Computed values

formula & symmetry & system & functional & result \\
\hline
SrCa4CdSe6 & C2/m & -1.2% biaxial strain in the (010) plane & DFT (r2SCAN) & lowest optical phonon at the zone centre (negative if imaginary) 53.71 cm⁻¹; mean electronic relative permittivity 5.523; long-wavelength refractive index (mean over directions) 2.350 \\
zirconium titanium silver nitride (ZrTi2AgN) & P4/mmm, No. 123 & - & DFT-PBEsol & lowest optical phonon at the zone centre (negative if imaginary) 120.2 cm⁻¹ \\
9R-BaRuO3 & R-3m & -3.6% uniaxial strain along [11-20] & DFT-PBEsol & lowest optical phonon at the zone centre (negative if imaginary) 51.19 cm⁻¹ \\
CuAsS & P-3m1 & - & DFT (LDA) & lowest optical phonon at the zone centre (negative if imaginary) 52.74 cm⁻¹ \\
AuSbO$_{4}$ & I-4 & - & DFT-PBEsol & lowest optical phonon at the zone centre (negative if imaginary) 149.4 cm⁻¹ \\
TaBS & R-3m & on the lattice of TaBSe & r2SCAN+D3(BJ) & lowest optical phonon at the zone centre (negative if imaginary) 106.0 cm⁻¹ \\
AlIn$_{3}$P$_{2}$AsSb & P1 & uniaxially strained by +2% along [010] & MACE-MPA-0+D3(BJ) (machine-learned potential) & lowest optical phonon at the zone centre (negative if imaginary) 59.50 cm⁻¹ \\
ZrPd$_{3}$Au$_{2}$ & Cmmm & -2% (001) biaxial strain & DFT-PBEsol & lowest optical phonon at the zone centre (negative if imaginary) 86.08 cm⁻¹ \\
Ba4SSe3 & R-3m & - & SevenNet-l3i5 (machine-learned potential) & lowest optical phonon at the zone centre (negative if imaginary) 41.97 cm⁻¹ \\
Ti$_{2}$VMo$_{2}$ & R-3m & - & MACE-MPA-0 (machine-learned potential) & lowest optical phonon at the zone centre (negative if imaginary) 169.9 cm⁻¹ \\
BaMgAg$_{2}$Si & I-4m2 & - & hybrid DFT (HSE06) & lowest optical phonon at the zone centre (negative if imaginary) 56.00 cm⁻¹ \\
Ag$_{2}$CaPbBr$_{6}$ & R3 & - & LC-ωPBE+SOC & lowest optical phonon at the zone centre (negative if imaginary) 29.87 cm⁻¹ \\
AuRhF4 & Cmmm & - & HSE06+D3(BJ) & lowest optical phonon at the zone centre (negative if imaginary) -50.24 cm⁻¹ \\
La2AlSn & Amm2 & - & hybrid DFT (HSE06) & lowest optical phonon at the zone centre (negative if imaginary) 90.38 cm⁻¹ \\
Al$_{3}$NP$_{2}$ & P3m1 & at a pressure of 5 GPa & DFT (r2SCAN) & lowest optical phonon at the zone centre (negative if imaginary) 92.33 cm⁻¹ \\
ZrRu$_{2}$Sn & Fm-3m & -1% (001) biaxial strain & rev-vdW-DF2 & lowest optical phonon at the zone centre (negative if imaginary) 182.4 cm⁻¹ \\
LaBrI$_{2}$ & P2$_{1}$/m & - & r2SCAN+D3(BJ) & lowest optical phonon at the zone centre (negative if imaginary) 59.51 cm⁻¹; mean electronic relative permittivity 4.906; long-wavelength refractive index (mean over directions) 2.215 \\
HgBe5S3Se3 & P3m1 & - & DFT (r2SCAN) & lowest optical phonon at the zone centre (negative if imaginary) 28.39 cm⁻¹; mean electronic relative permittivity 5.832; long-wavelength refractive index (mean over directions) 2.415 \\
AgSn2 & I4/mcm & - & DFT-PBEsol & lowest optical phonon at the zone centre (negative if imaginary) 33.83 cm⁻¹ \\
magnesium metagermanate & P2$_{1}$/m & - & r2SCAN+D3(BJ) & lowest optical phonon at the zone centre (negative if imaginary) 89.14 cm⁻¹ \\
PdPt$_{2}$Bi$_{2}$ & R-3m & +1% (0001) biaxial strain & DFT (r2SCAN) & lowest optical phonon at the zone centre (negative if imaginary) 72.62 cm⁻¹ \\
yttrium orthoaluminate & R-3c & +1.2% (0001) biaxial strain & DFT (r2SCAN) & lowest optical phonon at the zone centre (negative if imaginary) 63.70 cm⁻¹ \\
1T-Gd$_{2}$CCl$_{2}$ & - & - & r2SCAN+D3(BJ) & lowest optical phonon at the zone centre (negative if imaginary) 84.21 cm⁻¹ \\
AgCuZnGeTe4 & I-4 & - & DFT (r2SCAN) & lowest optical phonon at the zone centre (negative if imaginary) 41.77 cm⁻¹; mean lattice thermal conductivity at 300 K 3.256 W/(m K); lattice thermal conductivity across the c axis at 300 K 3.450 W/(m K); lattice thermal conductivity along the c axis at 300 K 2.869 W/(m K); mean lattice thermal conductivity at 300 K with a single isotope of each element 3.295 W/(m K) \\